Computed values

| Compound | Space group | Functional | Remark | Magnetic moment [μB per formula unit] |
|---|---|---|---|---|
| Mn₇Si₂O₁₈ | P4₂/mnm | r2SCAN+U | - | 0.00 |
| GeO₂ | Pa3̄ | HSE06 | - | 0.00 |
| Sc₂BiTe | Pbcm | r2SCAN+rVV10 | - | 0.00 |
| cubic perovskite TlNiF₃ | - | r²SCAN | - | 0.00 |
| rhombohedral La₂CoMnO₆ | - | HSE06 | - | 6.0 |
| YHf4Co5 | P4/mmm | PBEsol | - | 0.01 |
| RaSi5PN9 | Pmn21 | r²SCAN | - | 0.00 |
| Ca₃SnSe₄ | R3̄m | optB86b-vdW | - | 0.00 |
| Mg2Ti | P-3m1 | optB86b-vdW | - | 0.00 |
| Y₃Ni₂₅ | P3̄m1 | r²SCAN | the magnetic order is undecided | 13.14 |
| SmCo₉Si₄ | I4/mcm | r²SCAN | 4f moments left out | 10.09 |
| Cs₂NbCl₅F | I4mm | r2SCAN+rVV10 | - | 0.00 |
| Mn2Pd9Au | P4/mmm | r²SCAN | - | 0.00 |
| YZr₂Sn | Cmcm | r²SCAN | - | 0.00 |
| ScTiCo₂ | Fm3̄m | PBEsol | - | 0.90 |
| Sc₂Cr₃Si₄ | P4₁2₁2 | r²SCAN | - | 0.00 |